Calculated properties

r2SCAN with HSE06 band edges gives a Cu interstitial (Cu_i) in rhombohedral barium titanium oxide (remark: further charges may be stable) a (3+/2+) triple donor level above the valence band of 1.34 eV, a (3+/2+) triple donor level below the conduction band of 2.62 eV and a (2+/1+) double donor level above the valence band of 2.59 eV.

r2SCAN gives Ni2CoSb in P4/mmm an atomic volume of 12.7 Å³ per atom.

r2SCAN gives PrCo2Ge2 in I4/mmm a Drude plasma frequency of 3.37 eV, a Fermi velocity vF (rms) of 3.58 ×10⁵ m/s, a ρλ of 16.5 ×10⁻¹⁶ Ω m², a smallest intraband plasma frequency of 3.05 eV, a maximum plasma frequency of 3.92 eV and a ρ0λ along the best axis of 12.8 ×10⁻¹⁶ Ω m².

r2SCAN gives Co3Ni6Pd2H5 in P-3m1 a formation energy from the elements of 0.04 eV atom⁻¹.

r2SCAN predicts that La3Ni3Bi in P63/m has a ρλ along the worst axis of 72.0 ×10⁻¹⁶ Ω m².

HSE06 gives Al on Mg's site in Mg2InPN4 in Pmn21 a (1+/0) donor level above the valence band of 3.17 eV and a (1+/0) donor level below the conduction band of 0.05 eV.

r2SCAN predicts that InTi5Se8 in C2/m has a μ0M of 0.15 T and a spin polarisation at the Fermi level of 33 %.

r2SCAN predicts that Nb2Te4O13 in P-1 has an E_hull of 0.0 meV/atom, an E_coh of 4.84 eV atom⁻¹, a crystallographic density Dx of 5.37 g/cm^3 and a formation energy with SOC of -1.733 eV atom⁻¹.

r2SCAN+U predicts that Ag2FeInO4 in P-3m1 has a shear elastic modulus of 34.3 GPa, a Young's modulus of elasticity of 95.0 GPa, a Poisson coefficient of 0.38, a crystallographic density Dx of 6.86 g/cm^3, a K of 131 GPa and a universal elastic anisotropy index of 6.7.

r2SCAN+rVV10 gives C10H5FO3 in P-1 a second-order elastic constant C24 of 1.3 GPa, a second-order elastic constant C25 of -4.3 GPa, a second-order elastic constant C26 of -3.6 GPa, a second-order elastic constant C34 of 9.5 GPa, a second-order elastic constant C35 of 8.4 GPa and a second-order elastic constant C36 of -2.6 GPa.

r2SCAN+rVV10 predicts that CuMnTe4 in P2/m has a Cu 3d PDOS at EF (states/eV/Cu atom) of 0.16, a Mn 3d PDOS at EF (states/eV/Mn atom) of 0.48, a Te 5s PDOS at EF (states/eV/Te atom) of 0.015 and a Te 5p PDOS at EF (states/eV/Te atom) of 0.50.

HSE06 predicts that TbTmGeI2 in P3m1 (remark: 4f levels left out) has a calculated energy band gap of 0.46 eV.

r2SCAN+rVV10 gives Ge2O3 in R-3 (600 K) a frequency below which phonons contribute 50% of κL of 53 cm-1 and a frequency below which phonons contribute 90% of κL of 125 cm-1.

HSE06 + SOC predicts that valence-band holes in Bi2MoO6 in Pca21 has a S at carrier concentration 1e+18 cm⁻³ and T = 300 K of 668 μV K⁻¹, a S at carrier concentration 1e+19 cm⁻³ and T = 300 K of 470 μV K⁻¹, a S at carrier concentration 1e+20 cm⁻³ and T = 300 K of 276 μV K⁻¹ and a S at carrier concentration 1e+21 cm⁻³ and T = 300 K of 115 μV K⁻¹.

HSE06 + SOC gives electrons in CuGaGeS4 in I-4 a largest ratio of power factor to scattering time at 600 K with a thermopower of at least 100 μV/K in magnitude of 22 ×10¹⁰ W/(m K² s).

HSE06 gives chalcopyrite silver indium diselenide in I-42d (+1% equibiaxial strain in (110)) a relative change in the (110) interplanar spacing of -0.956 %.

HISS gives WMo2Se2Te4 in P-6m2 a calculated minimum vertical band gap of 0.884 eV.

PBEsol predicts that AgIrS2 in R-3m has an atomic volume of 19.2 Å³ per atom.

HSE06 gives Pb4HfTi3O12 in I4mm an atomic volume of 13.6 Å³ per atom.

PBEsol predicts that NaCuBi2O2Se2 in P-4m2 has a CBM effective mass of 0.15 m0.

r2SCAN+rVV10 predicts that SrLa4Sb5 in Immm has a 400–700 nm absorption cross section per volume of a sphere in water in the small-particle limit of 12 μm²/μm³ and a 700–1350 nm absorption cross section per volume of a sphere in water in the small-particle limit of 8.6 μm²/μm³.

PBEsol predicts that BeZn2S2Se in I-4m2 has a CBM effective mass of 0.19 m0.

r2SCAN predicts that CeFe2Al8 in Pbam has a largest local spin moment inside an integration sphere of 1.67 Bohr magnetons and an energy difference E_non-AM − EAM between the most stable non-altermagnetic and altermagnetic orders of -15 meV per magnetic atom.

r2SCAN gives a Nb3Be electrode on a-HfO2 (remark: a learned potential made the glass) an electrode work function (WF) after interface cleavage of 3.882 eV and a work of separation with slabs frozen at the interface geometry of 3.174 J m⁻².

r2SCAN+rVV10 with HSE06 band edges gives Fm-3m TaC(100) on P-3m1 AgScSe2(10-10) (remark: this method failed a lab check: a barrier's change between two metals on one substrate) an n-type SBH of 0.82 eV and a p-type SBH of 0.53 eV.

HSE06 predicts that Y6WO12 in R-3 (+2% [0001] uniaxial strain, lateral dimensions fixed) has a mean NN distance of 2.095 Å, a shortest Y–neighbor distance in the first coordination shell of 2.187 Å and a largest Y–ligand distance in the first coordination shell of 2.707 Å.

r2SCAN+rVV10 gives FrAgHfTe3 in P21/m an atomic volume of 34.5 Å³ per atom.

r2SCAN gives Bi substituting for Si (Bi_Si) in Ba2CuSi2O7 in P-421m (1 out of 8) a total magnetization of the cell of 5 Bohr magnetons and a highest spin moment of any atom of 0.709 Bohr magnetons.

optPBE-vdW predicts that SrAg2SnS3Se in P1 (-1.5% axial strain in the [010] direction) has an atomic volume of 25.5 Å³ per atom.

r2SCAN+rVV10 gives Cs2Mg(SCN)4·2H2O in C2/c a maximum phonon wavenumber of 3742 cm-1, a highest long-wavelength LO phonon frequency ωLO of 3742 cm-1, a phonon band centre of 661 cm-1, a θD (from mean phonon frequency) of 1267 K, a largest gap in the vibrational density of states (VDOS) of 1374 cm-1 and an energy of zero-point lattice vibrations of 122.8 meV/atom.

r2SCAN+rVV10 gives RbN3(001) [I4/mcm] with a ThTe(100) [Pm-3m] overlayer (remark: this method failed a lab check: work of separation) a work of separation per unit area of 2.36 J m⁻².

r2SCAN+rVV10 predicts that KPbYBr6 in P-31c has an average atomic basin volume of potassium from Bader analysis of 22.3 Å3, an average atomic basin volume of lead from Bader analysis of 25.3 Å3, an average atomic basin volume of yttrium from Bader analysis of 14.8 Å3 and an average atomic basin volume of bromine from Bader analysis of 43.1 Å3.